DFT results

CuMg₂AlTe₄ (I4̄2m) | r2SCAN | cell volume V (16 atoms): 488.0 Å³ | volume per atom: 30.50 Å³
LaAg3P2S8 (C2/c) | r2SCAN | cell volume V: 1297 Å³ | number of formula units Z: 4
SrMgO₂ (P4/mmm) | HSE06 | cell volume V: 55.46 Å³ | number of formula units Z: 1 | volume per atom: 13.87 Å³
CoIr₃ (Pm3̄m) | r2SCAN | cell volume V: 53.45 Å³ | number of atoms in the cell: 4
La₂Co₃Ni₉P₇ (P6̄) | PBE | cell volume V: 270.1 Å³ | number of formula units Z: 1 | volume per atom: 12.86 Å³
NaBiO2 (C2/c) | HSE06 | cell volume V: 253.8 Å³ | number of formula units Z: 4 | volume per atom: 15.86 Å³
RbAg₄In₆ (P6̄m2) | r2SCAN | cell volume V: 267.2 Å³ | number of atoms in the cell: 11
LuGaAlN₃ (Imm2) | PET-OMAD-S (machine-learned potential) | cell volume V (12 atoms): 123.8 Å³